| Formula | Space group | Functional | Result |
|---|---|---|---|
| Rb2CaPaSe4 | P2/m | r2SCAN+rVV10 | cell volume (Z = 1) 251.5 Å³ |
| CaIn$_2$S$_4$ | I$\bar{4}$ | r2SCAN | cell volume (Z = 2) 374.5 Å³ |
| Ca$_2$MgAsBi | Cmc2$_1$ | r2SCAN | cell volume (Z = 4) 575.3 Å³ |
| BaMg$_2$AgIn | I4mm | r2SCAN | cell volume (10 atoms) 284.4 Å³; volume per atom 28.44 Å³ |
| alpha-Sn | Fd-3m | GFN1-xTB (tight binding) | cell volume 275.5 Å³; number of atoms in the cell 8; volume per atom 34.43 Å³ |
| InAlAsSb | P3m1 | r2SCAN+D4 | cell volume 114.3 Å³; number of atoms in the cell 4; volume per atom 28.59 Å³ |
| PdO$_2$ | P$\bar{3}$m1 | r2SCAN+rVV10 | cell volume (Z = 1) 33.36 Å³; volume per atom 11.12 Å³ |
| CS2 | Cmce | r2SCAN+D3(BJ) | cell volume (12 atoms) 309.1 Å³ |
| ScYN2 | P3m1 | MS2 | cell volume 61.27 Å³; number of formula units Z 1 |
| Mg$_3$Pd$_4$Al | I4/mmm | HSE06 | cell volume 246.3 Å³; number of formula units Z 2 |
| NaYbP$_2$S$_6$ | P$\bar{1}$ | HSE06+D3 | cell volume (20 atoms) 414.4 Å³ |
| YBi$_3$O$_6$ | R$\bar{3}$ | HSE06 | cell volume (hexagonal axes) 1054 Å³; number of formula units Z 6 |
| C$_{16}$H$_{13}$FN$_2$O$_2$ | P$\bar{1}$ | r2SCAN+rVV10 | cell volume (Z = 2) 650.8 Å³ |
| GaRuO$_4$ | P2$_1$/c | r2SCAN | cell volume 124.0 Å³; number of atoms in the cell 12; volume per atom 10.33 Å³ |
| VWN | Cm | PET-MAD-S 1.6 (machine-learned potential) | cell volume (Z = 6) 201.9 Å³ |
| K$_2$HfBr$_6$ | C2/m | PBEsol | cell volume 581.7 Å³; number of formula units Z 2; volume per atom 32.32 Å³ |
| AlGa$_3$Ti$_2$O$_{10}$ | Cm | MACE-MPA-0 (machine-learned potential) | cell volume 360.2 Å³; number of formula units Z 2 |
| BaAg$_2$SiSe$_4$ | I222 | HSE06 | cell volume (16 atoms) 425.8 Å³; volume per atom 26.61 Å³ |
| InGa$_5$P$_3$Sb$_3$ | P3m1 | r2SCAN+D3(BJ) | cell volume (Z = 1) 299.5 Å³ |
| VB | Pnma | r2SCAN | cell volume 72.14 Å³; number of formula units Z 4 |
| Ti$_3$Ir$_2$NiPb$_2$Si | Amm2 | SevenNet-l3i5 (machine-learned potential) | cell volume (18 atoms) 315.8 Å³; volume per atom 17.55 Å³ |
| BeSe | P4/nmm | SCAN+rVV10 | cell volume 74.88 Å³; number of formula units Z 2; volume per atom 18.72 Å³ |
| BaCaO2 | P4/mmm | vdW-DF-cx | cell volume (4 atoms) 70.84 Å³; volume per atom 17.71 Å³ |
| Be$_2$Ti$_2$ON$_2$ | R$\bar{3}$m | r2SCAN+rVV10 | cell volume (hexagonal axes) 170.7 Å³; number of atoms in the cell 21; volume per atom 8.130 Å³ |
| Pb2S3O6(SO4) | C2 | PBE | cell volume 538.2 Å³; number of formula units Z 2 |
| SiO$_2$ | I4/mmm | PBEsol | cell volume (24 atoms) 423.5 Å³; volume per atom 17.65 Å³ |
| SrCaCoMoO$_6$ | P4/n | PBEsol | cell volume 232.1 Å³; number of formula units Z 2; volume per atom 11.60 Å³ |
| TlCuHgS$_2$ | P2/c | r2SCAN+rVV10 | cell volume (Z = 2) 240.7 Å³ |
| BaAg2IrBr8 | P-1 | r2SCAN+rVV10 | cell volume 339.6 Å³; number of formula units Z 1; volume per atom 28.30 Å³ |
| AlBNAs | P$\bar{6}$m2 | LDA | cell volume 59.33 Å³; number of atoms in the cell 4 |
| Al$_2$P | P$\bar{3}$m1 | HISS | cell volume 99.20 Å³; number of atoms in the cell 6 |
| AlLa2Y | I-4m2 | HISS | cell volume (8 atoms) 244.8 Å³ |